Computed values

Crystal; Functional; Remark; Vibrational entropy at 300 K [k_B per atom]; Zero-point energy [meV/atom]
amorphous Si66Zr19La15 oxynitride with 16% N; r²SCAN+rVV10; a learned potential made the glass; 1.94; 91.5
amorphous silicon-tellurium (23 at.% Si and 77 at.% Te); r²SCAN+rVV10; a learned potential made the glass; 5.38; 26.3
amorphous Mo50Si32Ta18; r2SCAN; a learned potential made the glass; 3.51; 40.0
amorphous La50Hf28Nb22 oxide; r²SCAN+rVV10; a learned potential made the glass; 2.75; 60.4
amorphous Si24.3Al13Zr3.2O29.1N30.3; r²SCAN+rVV10; a learned potential made the glass; 1.47; 101
amorphous Ti27Ba9.5O63.5; r²SCAN+rVV10; a learned potential made the glass; 2.43; 68.9
amorphous Sn71Zn22Ga7 oxide; r²SCAN+rVV10; a learned potential made the glass; 2.43; 67.2
amorphous Al24.3Zn15.8Si2.6O57.4; r²SCAN+rVV10; a learned potential made the glass; 2.01; 81.5